Calculated properties

[DFT (r2SCAN)] BaZn2In2 [P4/nmm]: average Ba Bader charge = 1.23 e, average Zn Bader charge = -0.31 e, average In Bader charge = -0.30 e
[DFT (r2SCAN)] AgPdTi [P4/nmm]: average Ti Bader charge = 0.94 e, average Pd Bader charge = -0.92 e, average Ag Bader charge = -0.01 e
[DFT (r2SCAN)] As₆PdRu [C2/m]: average Ru Bader charge = 0.02 e, average Pd Bader charge = -0.12 e, average As Bader charge = 0.02 e
[r²SCAN+rVV10] LaPS₄ [P2₁/m]: average La Bader charge = 1.96 e, average P Bader charge = 1.65 e, average S Bader charge = -0.90 e
[DFT (r2SCAN)] CuScTi [P4/nmm]: average Sc Bader charge = 0.92 e, average Cu Bader charge = -1.55 e
[r²SCAN+U] Cr2SiO6 [Pnnm]: average Cr Bader charge = 2.07 e, average Si Bader charge = 3.33 e, average O Bader charge = -1.25 e
[r²SCAN+rVV10] CeCs₂Na₂S₄ [C2/m]: average Cs Bader charge = 0.79 e, average Na Bader charge = 0.81 e, average Ce Bader charge = 1.97 e, average S Bader charge = -1.29 e
[r²SCAN+rVV10] Al₂Cl₈Pu [C2/c]: average Al Bader charge = 2.45 e, average Pu Bader charge = 1.59 e, average Cl Bader charge = -0.81 e
[DFT (r2SCAN)] K₅NaO₃ [C2/m]: average K Bader charge = 0.76 e, average Na Bader charge = 0.82 e, average O Bader charge = -1.53 e
[DFT (r2SCAN)] YbPdSb [Pnma]: average Yb Bader charge = 1.44 e, average Pd Bader charge = -0.83 e, average Sb Bader charge = -0.61 e
[r²SCAN+rVV10] Na2PbBr4 [Cmmm]: average Na Bader charge = 0.88 e, average Pb Bader charge = 1.16 e, average Br Bader charge = -0.73 e
[DFT (r2SCAN)] O₉P₃Ru [C2/c]: average Ru Bader charge = 1.76 e, average P Bader charge = 3.91 e, average O Bader charge = -1.50 e
[DFT (r2SCAN)] Ga₉Ir₂Sc₃ [Immm]: average Sc Bader charge = 1.53 e, average Ir Bader charge = -1.38 e, average Ga Bader charge = -0.20 e
[r²SCAN+U] Al₂Ba₂CuF₁₄Mn [C2/c]: average Ba Bader charge = 1.77 e, average Cu Bader charge = 1.43 e, average Mn Bader charge = 1.69 e, average Al Bader charge = 2.63 e, average F Bader charge = -0.85 e
[DFT (r2SCAN)] Cu₂S₄SbZn [I4̄2m]: average Cu Bader charge = 0.56 e, average Zn Bader charge = 0.93 e, average Sb Bader charge = 1.28 e, average S Bader charge = -0.83 e
[DFT (r2SCAN)] CMnSi₂WY₂ [Cm]: average Y Bader charge = 1.71 e, average W Bader charge = 0.24 e, average Mn Bader charge = 0.31 e, average Si Bader charge = -1.11 e, average C Bader charge = -1.75 e